First-principles data

RbLiTa2O6 (space group Pmm2) (on the lattice of KLiTa2O6) was studied in TASK, where its calculated direct band gap equals 3.375 eV.
Within SCAN+rVV10, magnesium hafnate (space group R$\bar{3}$) (constrained to the CdHfO$_3$ lattice) is found to have a calculated direct band gap of 5.186 eV.